Computed values

rigid-ion Morse (force field) gives MgZnO2 (R-3m) a conventional cell volume (hexagonal axes) of 111.4 Å³ and a number of atoms in the cell of 12.
r2SCAN+rVV10 gives Hf₃BSe₂ (#194) a unit cell volume of 210.4 Å³, a number of atoms in the cell of 12 and a volume per atom of 17.53 Å³.
r2SCAN+U+rVV10 gives rhombohedral diantimony tritelluride a volume of the unit cell (hexagonal axes, Z = 3) of 492.6 Å³.
r²SCAN predicts that CaRh3InGe (P-6m2) has a volume of the unit cell (6 atoms) of 111.2 Å³ and a volume per atom of 18.54 Å³.
rev-vdW-DF2 gives AgAuAs₂O₄ (#6) a cell volume V (16 atoms) of 247.6 Å³ and a volume per atom of 15.48 Å³.
r2SCAN+rVV10 predicts that Na₄Ti₁₁O₂₄ (#11) has a unit cell volume of 985.1 Å³, a number of atoms in the cell of 78 and a volume per atom of 12.63 Å³.
PET-OMat (a learned potential that was trained on PBE), at its own relaxed structure and not DFT's gives NbCo3 (P63mc) a cell volume V of 297.1 Å³ and a number of formula units Z of 6.
r²SCAN gives Hf₄MoPd (#123) a unit-cell volume (6 atoms) of 115.5 Å³ and a volume per atom of 19.24 Å³.
GGA-PBEsol predicts that Mo₂WN (#194) has a unit cell volume (Z = 2) of 103.5 Å³.
r²SCAN predicts that KBe₅Al₄B₁₁O₂₈ (#3) has a volume of the unit cell (49 atoms) of 390.5 Å³.
r²SCAN predicts that arsenous iodide (AsI₃) (#148) has a cell volume (hexagonal axes, 24 atoms) of 1025 Å³ and a volume per atom of 42.72 Å³.
MACE-MPA-0 (machine-learned potential) gives CSi₅ (#12) a cell volume (24 atoms) of 405.0 Å³.
GGA-PBEsol gives KLi2Sb (Fm-3m) a unit cell volume (16 atoms) of 361.4 Å³.
PET-MAD-S 1.6 (machine-learned potential) predicts that Cd5S3Se2 (R3m) has a conventional cell volume (hexagonal axes) of 800.4 Å³ and a number of formula units Z of 3.
r²SCAN gives NaCaAs (F-43m) a unit-cell volume (12 atoms) of 331.6 Å³.
rev-vdW-DF2 gives InGa3Te2Se2 (P1) a cell volume of 233.2 Å³ and a number of atoms in the cell of 8.